compound  space group  theory  shear modulus μ [GPa]  elastic modulus [GPa]  lateral contraction ratio ν  calculated density [g cm⁻³]  bulk modulus under hydrostatic loading [GPa]  elastic anisotropy index Aᵁ
LuNiGe  Pnma  r2SCAN  70.1  177  0.26  10.2  124  0.18
Bi<sub>2</sub>CoGaO<sub>6</sub>  Cm  r²SCAN+U  38.3  100  0.31  8.10  77.7  3.5